DFT results

Ni2Sn3 (space group R-3c); r2SCAN (remark: elastically unstable); single-crystal elastic constant C11: 91.0 GPa; single-crystal elastic constant C12: 107 GPa; single-crystal elastic constant C13: 80.7 GPa; single-crystal elastic constant C33: 122 GPa; single-crystal elastic constant C44: 42.6 GPa; single-crystal elastic constant C14: 15.1 GPa
Ba3Sb2O (space group Pbam), V(O) defect, at the allowed chemical potentials that minimize its formation energy; r²SCAN+rVV10 with HSE06 band edges (remark: further charges may be stable); formation energy at the VBM for charge state +2: -0.25 eV